Compound; Symmetry; Theory; Remark; Result
Ba3Bi2O6; I4/mmm; r²SCAN + spin-orbit coupling; The undoped crystal's own electrons and holes change the coefficient by 10 μV/K or more up to 10¹⁸ per cm³ at 600 K and up to 10¹⁹ at 900 K, and the second set's often at heavier doping and lower temperature too. Those values hang on the gap, and on giving electrons and holes the same relaxation time. r2SCAN usually makes a gap too narrow. HSE06 gives these bands a gap of 1.00 eV; "intrinsic electrical conductivity in the a direction divided by the relaxation time at 600 K 0.033 ×10¹⁸ per Ω m s; intrinsic electrical conductivity in the a direction divided by the relaxation time at 900 K 0.41 ×10¹⁸ per Ω m s; σc/τ (undoped, 600 K) 0.00017 ×10¹⁸ per Ω m s; σc/τ (undoped, 900 K) 0.0017 ×10¹⁸ per Ω m s"
BaZnAsF; P4/nmm; HSE06 + spin-orbit coupling; -; "intrinsic electrical conductivity divided by the relaxation time at 600 K 0.00093 ×10¹⁸ per Ω m s; intrinsic electrical conductivity divided by the relaxation time at 900 K 0.031 ×10¹⁸ per Ω m s"
3R-CaSi2; R-3m; r²SCAN + spin-orbit coupling; The undoped crystal's own electrons and holes change the coefficient by 10 μV/K or more up to 10²⁰ per cm³ at 300 K, up to 10²¹ at 600 K and up to 10²¹ at 900 K, and the second set's often at heavier doping and lower temperature too. Those values, of which some even have their sign reversed, hang on the overlap, and on giving electrons and holes the same relaxation time. r2SCAN can close a real gap; "intrinsic electrical conductivity divided by the relaxation time at room temperature 89 ×10¹⁸ per Ω m s; intrinsic electrical conductivity divided by the relaxation time at 600 K 92 ×10¹⁸ per Ω m s; intrinsic electrical conductivity divided by the relaxation time at 900 K 96 ×10¹⁸ per Ω m s"
CdAg₂SiSe₃S; Cm; HSE06 + spin-orbit coupling; -; "σ/τ in the direction of maximum conductivity at zero doping and T = 900 K 0.00058 ×10¹⁸ per Ω m s; σ2/τ (undoped, 900 K) 0.00053 ×10¹⁸ per Ω m s; undoped electrical conductivity normalised by relaxation time τ (third principal axis, 900 K) 0.00041 ×10¹⁸ per Ω m s"
Hg₂Ge₂AsP₃; C2; r²SCAN + spin-orbit coupling; The undoped crystal's own electrons and holes change the coefficient by 10 μV/K or more up to 10¹⁸ per cm³ at 300 K, up to 10¹⁹ at 600 K and up to 10¹⁹ at 900 K, and the second set's often at heavier doping and lower temperature too. Those values, of which some even have their sign reversed, hang on the gap, and on giving electrons and holes the same relaxation time. r2SCAN usually makes a gap too narrow. HSE06 gives these bands a gap of 0.49 eV; "undoped electrical conductivity normalised by relaxation time τ (third principal axis, 300 K) 0.069 ×10¹⁸ per Ω m s; undoped electrical conductivity normalised by relaxation time τ (third principal axis, 600 K) 0.45 ×10¹⁸ per Ω m s; undoped electrical conductivity normalised by relaxation time τ (third principal axis, 900 K) 1.1 ×10¹⁸ per Ω m s"
strontium tin arsenide (SrSn₂As₂); R3̄m; r²SCAN + spin-orbit coupling; The undoped crystal's own electrons and holes change the coefficient by 10 μV/K or more up to 10¹⁹ per cm³ at 300 K, up to 10²⁰ at 600 K and up to 10²⁰ at 900 K, and the second set's often at heavier doping and lower temperature too. Those values, of which some even have their sign reversed, hang on the gap, and on giving electrons and holes the same relaxation time. r2SCAN usually makes a gap too narrow. HSE06 gives these bands a gap of 0.03 eV; "intrinsic electrical conductivity in the a direction divided by the relaxation time at room temperature 0.93 ×10¹⁸ per Ω m s; intrinsic electrical conductivity in the a direction divided by the relaxation time at 600 K 4.8 ×10¹⁸ per Ω m s; intrinsic electrical conductivity in the a direction divided by the relaxation time at 900 K 11 ×10¹⁸ per Ω m s; σc/τ (undoped, 300 K) 0.44 ×10¹⁸ per Ω m s; σc/τ (undoped, 600 K) 2.1 ×10¹⁸ per Ω m s; σc/τ (undoped, 900 K) 4.7 ×10¹⁸ per Ω m s"
tetragonal InTe; I4/mcm; r²SCAN + spin-orbit coupling; The undoped crystal's own electrons and holes change the coefficient by 10 μV/K or more up to 10¹⁹ per cm³ at 300 K, up to 10²⁰ at 600 K and up to 10²⁰ at 900 K, and the second set's often at heavier doping and lower temperature too. Those values, of which some even have their sign reversed, hang on the overlap, and on giving electrons and holes the same relaxation time. r2SCAN can close a real gap. HSE06 gives these bands a gap of 0.15 eV; "intrinsic electrical conductivity in the a direction divided by the relaxation time at room temperature 3.0 ×10¹⁸ per Ω m s; intrinsic electrical conductivity in the a direction divided by the relaxation time at 600 K 6.2 ×10¹⁸ per Ω m s; intrinsic electrical conductivity in the a direction divided by the relaxation time at 900 K 10 ×10¹⁸ per Ω m s; σc/τ (undoped, 300 K) 2.4 ×10¹⁸ per Ω m s; σc/τ (undoped, 600 K) 4.7 ×10¹⁸ per Ω m s; σc/τ (undoped, 900 K) 7.5 ×10¹⁸ per Ω m s"
SnCaS₂F; P4/nmm; r²SCAN + spin-orbit coupling; The undoped crystal's own electrons and holes change the coefficient by 10 μV/K or more up to 10²¹ per cm³ at 300 K, up to 10²¹ at 600 K and up to 10²¹ at 900 K, and the second set's often at heavier doping and lower temperature too. Those values, of which some even have their sign reversed, hang on the overlap, and on giving electrons and holes the same relaxation time. r2SCAN can close a real gap; "intrinsic electrical conductivity divided by the relaxation time at room temperature 360 ×10¹⁸ per Ω m s; intrinsic electrical conductivity divided by the relaxation time at 600 K 360 ×10¹⁸ per Ω m s; intrinsic electrical conductivity divided by the relaxation time at 900 K 350 ×10¹⁸ per Ω m s"
lanthanum magnesium antimonide (LaMg₃Sb₃); R3̄; r²SCAN + spin-orbit coupling; The undoped crystal's own electrons and holes change the coefficient by 10 μV/K or more up to 10¹⁸ per cm³ at 900 K, and the second set's often at heavier doping and lower temperature too. Those values hang on the gap, and on giving electrons and holes the same relaxation time. r2SCAN usually makes a gap too narrow. HSE06 gives these bands a gap of 0.97 eV; "intrinsic electrical conductivity divided by the relaxation time at 600 K 0.0013 ×10¹⁸ per Ω m s; intrinsic electrical conductivity divided by the relaxation time at 900 K 0.041 ×10¹⁸ per Ω m s"
K2AuBi; Cmcm; r²SCAN + spin-orbit coupling; The undoped crystal's own electrons and holes change the coefficient by 10 μV/K or more up to 10¹⁸ per cm³ at 900 K, and the second set's often at heavier doping and lower temperature too. Those values hang on the gap, and on giving electrons and holes the same relaxation time. r2SCAN usually makes a gap too narrow. HSE06 gives these bands a gap of 1.28 eV; "intrinsic electrical conductivity in the a direction divided by the relaxation time at 600 K 0.00010 ×10¹⁸ per Ω m s; intrinsic electrical conductivity in the a direction divided by the relaxation time at 900 K 0.0057 ×10¹⁸ per Ω m s; relaxation-time-normalized electrical conductivity of the undoped crystal parallel to the b axis at 600 K 0.00018 ×10¹⁸ per Ω m s; relaxation-time-normalized electrical conductivity of the undoped crystal parallel to the b axis at 900 K 0.010 ×10¹⁸ per Ω m s; σc/τ (undoped, 600 K) 0.00054 ×10¹⁸ per Ω m s; σc/τ (undoped, 900 K) 0.034 ×10¹⁸ per Ω m s"
zirconium niobium oxide (ZrNb₃O₆); R3̄; HSE06 + spin-orbit coupling; -; intrinsic electrical conductivity divided by the relaxation time at 900 K 5.4e-05 ×10¹⁸ per Ω m s
strontium magnesium arsenide (SrMg₂As₂); P3̄m1; HSE06 + spin-orbit coupling; -; "intrinsic electrical conductivity in the a direction divided by the relaxation time at 900 K 0.00015 ×10¹⁸ per Ω m s; σc/τ (undoped, 900 K) 6.3e-05 ×10¹⁸ per Ω m s"
potassium platinum selenide (KPt₂Se₃); R3̄m; HSE06 + spin-orbit coupling; -; intrinsic electrical conductivity divided by the relaxation time at 900 K 0.0019 ×10¹⁸ per Ω m s